cubic Sr<sub>9</sub>Ba<sub>8</sub>Li<sub>14</sub>H<sub>48</sub> (space group Fm-3m, #225)
functional: r2SCAN meta-GGA
unit-cell volume (316 atoms): 3953 Å³

monoclinic LuAlO<sub>3</sub> (space group C2/m, #12)
functional: MACE-MPA-0+D3(BJ) (machine-learned potential)
unit-cell volume: 253.7 Å³
number of atoms in the cell: 20

cubic HfSrGe<sub>2</sub>O<sub>6</sub> (space group F-43m, #216)
functional: HSE06 hybrid DFT
unit-cell volume (40 atoms): 481.3 Å³

tetragonal AgTa (space group P4/nmm, #129)
functional: DFT (PBEsol)
unit-cell volume: 69.04 Å³
number of atoms in the cell: 4

zinc-blende AlP (space group F-43m)
functional: WC
unit-cell volume: 163.7 Å³
number of formula units Z: 4
volume per atom: 20.46 Å³

tetragonal SnAu<sub>2</sub>CaGe (space group P4/nmm, #129)
functional: r2SCAN meta-GGA
unit-cell volume: 222.2 Å³
number of formula units Z: 2

monoclinic La<sub>2</sub>GeSiO<sub>7</sub> (space group Cm, #8)
functional: DFT (PBEsol)
unit-cell volume: 334.2 Å³
number of formula units Z: 2

KAlHf2O6 (space group P4/mmm)
functional: r2SCAN meta-GGA
unit-cell volume (Z = 1): 130.7 Å³